compound	space group	system	functional	remark	defect's donor level by DD-RSH-CAM, below the conduction-band bottom [eV]	defect's deepest level by DD-RSH-CAM, from the nearer band edge [eV]
ordered In₀.₅Ga₁.₅O₃	#2	interstitial hydrogen	a hydrogen-like model (on r2SCAN's band mass)	a hydrogen-like estimate	0.03	0.03
InSeS	#14	interstitial nickel	the study of a defect in DD-RSH-CAM (with r2SCAN+rVV10's lattice and size correction)	-	2.19	0.29
In₂Ag₂SiS₆	#9	interstitial zinc	the study of a defect in DD-RSH-CAM (with r2SCAN's lattice and size correction)	-	0.86	0.86